Calculations on C10H12AgF3N2O2 (P-1, No. 2) with r2SCAN+rVV10 yield an exfoliation energy without relaxing the layer of 21.4 meV/Å², a layer spacing in the crystal of 6.00 Å and a shortest contact between layers of 2.26 Å.
Calculations on C15H10CsNO5 (P2_1, No. 4) with r2SCAN+rVV10 yield an exfoliation energy without relaxing the layer of 43.3 meV/Å², a layer spacing in the crystal of 10.99 Å and a shortest contact between layers of 2.18 Å.